* Ta2Mn2Cr3Ru (Pmmm): rMS-RPBEl (remark: doubtful) conventional cell volume 112.6 Å³, number of formula units Z 1
* cubic MgPtSn (F-43m, no. 216): PBEsol cell volume V (12 atoms) 247.6 Å³